| compound | symmetry | case | method | result |
|---|---|---|---|---|
| SrLaNbVO$_6$ | Pc | - | r2SCAN+U with independent particles and r2SCAN+U's gap | polarization anisotropy of the absorption onset 0.04 eV; electronic contribution to the relative permittivity at the independent-particle level 7.52; optical absorption coefficient α at 589 nm 11.91 per μm; theoretical maximum solar cell efficiency for a film 30 nm thick 12.0 % |
| trirutile magnesium antimonate | - | gap: HSE06, wavelength: 589, thickness: 500 | r2SCAN with independent particles and HSE06's gap | polarization anisotropy of the absorption onset 0.86 eV; optical absorption coefficient α at 589 nm 0.00 per μm; theoretical maximum solar cell efficiency for a film 500 nm thick 0.1 %; electronic contribution to the relative permittivity at the independent-particle level 3.58; V-number 36.6 |
| orthorhombic perovskite bismuth indate | Pna2$_1$ | gap: HSE06, wavelength: 589, thickness: 500 | r2SCAN with independent particles and HSE06's gap | polarization anisotropy of the absorption onset 0.03 eV; optical absorption coefficient α at 589 nm 0.00 per μm; theoretical maximum solar cell efficiency for a film 500 nm thick 0.0 %; electronic contribution to the relative permittivity at the independent-particle level 5.09; V-number 20.8 |
| Cs$_2$TlAs$_3$P$_4$ | Cc | gap: HSE06, wavelength: 589, thickness: 500 | r2SCAN+rVV10 with independent particles and HSE06's gap | polarization anisotropy of the absorption onset 0.18 eV; optical absorption coefficient α at 589 nm 0.91 per μm; theoretical maximum solar cell efficiency for a film 500 nm thick 18.8 %; electronic contribution to the relative permittivity at the independent-particle level 6.96 |
| Rb$_2$Te$_2$ | Pbam | - | r2SCAN+rVV10 with independent particles and HSE06's gap | polarization anisotropy of the absorption onset 1.19 eV; electronic contribution to the relative permittivity at the independent-particle level 5.60; theoretical maximum solar cell efficiency for a film 500 nm thick 17.8 %; optical absorption coefficient α at 589 nm 9.85 per μm |